{"formula": "KSr2Nb3O10", "sg": "Cmcm", "xc": "r2SCAN", "remark": "with a line 93% as strong at 186 cm⁻¹", "strongest IR peak position [cm-1]": 196}